{"compound": "VCo", "space_group": "Pm-3m", "method": "r2SCAN meta-GGA", "volume of the conventional unit cell [Å³]": 24.10, "number of formula units Z": 1}
{"compound": "Hf4ZnC2P", "space_group": "P-6m2", "method": "r2SCAN meta-GGA", "unit cell volume [Å³]": 126.1, "number of formula units Z": 1}
{"compound": "Rb2NaLiTe2", "space_group": "P-4m2", "method": "WC", "conventional cell volume (6 atoms) [Å³]": 206.2, "volume per atom [Å³]": 34.37}
{"compound": "CuMgO2", "space_group": "Cmmm", "method": "r²SCAN+U", "volume of the unit cell [Å³]": 150.7, "number of formula units Z": 4}
{"compound": "Pd2Cu5Be5", "space_group": "P4/nmm", "method": "r2SCAN meta-GGA", "unit cell volume [Å³]": 251.5, "number of atoms in the cell": 24}
{"compound": "BiSbS3", "space_group": "R3m", "method": "DFT-LDA", "unit-cell volume (hexagonal axes) [Å³]": 357.2, "number of formula units Z": 3}
{"compound": "InGaS3", "space_group": "P61", "method": "r2SCAN meta-GGA", "conventional cell volume [Å³]": 718.5, "number of atoms in the cell": 30}
{"compound": "Y4RhNi", "space_group": "C2/c", "method": "r2SCAN meta-GGA", "conventional cell volume (Z = 4) [Å³]": 598.7}